Calculated properties

cadmium zinc selenide (Cd4ZnSe5) (R-3m), lattice fixed to that of Mg4ZnSe5 by r2SCAN meta-GGA => near-Fermi-level density of states (DOS, window half-width ≈ 0.2 eV) 0.186 states/eV per atom
YScIrCu intermetallic (F-43m) by r2SCAN meta-GGA => small-sphere absorption in water over the 400–700 nm range 21 μm²/μm³, small-sphere absorption in water over the 700–1350 nm range 8.6 μm²/μm³